First-principles data

Calculations on the Bi vacancy in Ba₃Bi₂Se₆ in C2/m, No. 12 (site 4i at 0.37 0 0.45, in the growth that favours it most) with r2SCAN+rVV10 with HSE06 band edges (remark: further charges may be stable) yield a formation energy with Fermi level at valence band top (charge +1) of 0.99 eV, a formation energy with Fermi level at valence band top (charge 0) of 1.99 eV, a formation energy with Fermi level at valence band top (charge -1) of 2.22 eV and a formation energy with Fermi level at valence band top (charge -3) of 4.13 eV. Calculations on interstitial Li in SrSeO3 in P21/c (in the growth that favours it most) with r2SCAN+rVV10 with HSE06 band edges (remark: further charges may be stable) yield a formation energy with Fermi level at valence band top (charge +1) of -1.25 eV. Calculations on a Fe dopant on an Al site in AgCd₂AlS₄ in I-42m, No. 121 (in the growth that favours it most) with r2SCAN with HSE06 band edges yield a formation energy with Fermi level at valence band top (charge +1) of 0.50 eV, a formation energy with Fermi level at valence band top (charge 0) of 0.38 eV and a formation energy with Fermi level at valence band top (charge -1) of 2.35 eV. With r2SCAN with HSE06 band edges, we obtain for W on Zn's site in ZnWN2 in P63/mmc (in equilibrium with the phases into which the crystal would decompose) (remark: further charges may be stable) a formation energy with Fermi level at valence band top (charge +3) of 3.14 eV, a formation energy with Fermi level at valence band top (charge +2) of 2.59 eV, a formation energy with Fermi level at valence band top (charge +1) of 2.61 eV, a formation energy with Fermi level at valence band top (charge 0) of 3.51 eV and a formation energy with Fermi level at valence band top (charge -1) of 4.36 eV. Calculations on a Cl dopant on an O site in Fr₃Lu(PO₄)₂ in P-3m1, No. 164 (site 2d at 1/3 2/3 0.87, in the growth that favours it most) with r2SCAN with HSE06 band edges yield a formation energy with Fermi level at valence band top (charge +1) of -1.18 eV, a formation energy with Fermi level at valence band top (charge 0) of 2.54 eV and a formation energy with Fermi level at valence band top (charge -1) of 6.43 eV. Calculations on an As dopant on a Te site in InTe in R3m, No. 160 (site 3a at 0 0 0.49, in the growth that favours it most) with r2SCAN+rVV10 with HSE06 band edges yield a formation energy with Fermi level at valence band top (charge 0) of 0.84 eV and a formation energy with Fermi level at valence band top (charge -1) of 0.87 eV. Calculations on the Ta vacancy in Cu₆TaNbSe₈ in F-43m, No. 216 (in the growth that favours it most) with r2SCAN with HSE06 band edges yield a formation energy with Fermi level at valence band top (charge -1) of 2.96 eV, a formation energy with Fermi level at valence band top (charge -2) of 4.80 eV and a formation energy with Fermi level at valence band top (charge -3) of 7.58 eV. With r2SCAN with HSE06 band edges, we obtain for a Cl dopant on an O site in Sr₂Al₂O₅ in Ima2, No. 46 (site 8c at 0.14 0.05 0.49, in the growth that favours it most) a formation energy with Fermi level at valence band top (charge +1) of -0.33 eV, a formation energy with Fermi level at valence band top (charge 0) of 3.66 eV and a formation energy with Fermi level at valence band top (charge -1) of 7.83 eV.